DFT results

Cu5MoCl12 (C2/m, No. 12) / r2SCAN+U+rVV10 / conventional cell volume (Z = 2): 762.1 Å³